Simulation summary

BeLi$_2$O$_4$Ti (I$\bar{4}$, tetragonal) by r²SCAN -> energy above the hull (EAH) 80 meV atom⁻¹, cohesive energy 5.69 eV atom⁻¹, ρ$_{calc}$ 2.88 g/cm³
AlNZr$_2$ (R$\bar{3}$m, rhombohedral), neutral Al-on-Zr antisite, 52-atom cell, from the pure elements by HSE (remark: doubtful: it includes the strain energy of another functional's geometry) -> E$_{form}$ 2.18 eV
Ga7BN8 (Cm), Si on B's site by r²SCAN with HSE06 band edges (remark: Its formation energy is below zero at every Fermi level, so either the crystal takes up this defect in bulk, or a competing phase that would limit it isn't listed) -> donor level (+1/0) above E$_v$ 3.37 eV, donor level (+1/0) below E$_c$ 0.03 eV
InBPAs (R3m) by WC -> atomic volume 18.1 Å³ per atom
AgF$_4$LiO$_4$V$_2$ (P2/c, monoclinic) by r²SCAN -> frequency of the most intense IR-active phonon 682 cm^-1, infrared intensity I$_{IR}$ of the strongest IR-active phonon 1491 km/mol, sum of IR intensities 8171 km/mol, largest ω$_{LO}$ among the polar modes 979 cm^-1
CuGa$_5$Te$_8$ (P$\bar{4}$2m, tetragonal) by r²SCAN+rVV10 -> bulk modulus B 39 GPa
orthorhombic SiSr$_2$, p-type conduction by r²SCAN + spin-orbit coupling (remark: The undoped crystal's own electrons and holes change the coefficient by 10 μV/K or more up to 10¹⁸ per cm³ at 600 K and up to 10¹⁹ at 900 K, and the second set's often at heavier doping and lower temperature too. Those values, of which some even have their sign reversed, hang on the gap, and on giving electrons and holes the same relaxation time. r2SCAN usually makes a gap too narrow) -> thermopower at 900 K for a doping level of 1e+18 cm⁻³ -189 μV/K, thermopower at 900 K for a doping level of 1e+19 cm⁻³ 320 μV/K, thermopower at 900 K for a doping level of 1e+20 cm⁻³ 326 μV/K, thermopower at 900 K for a doping level of 1e+21 cm⁻³ 152 μV/K
MgSe$_4$Sn$_2$ (C2, monoclinic) by r²SCAN+rVV10 -> bulk modulus B 22 GPa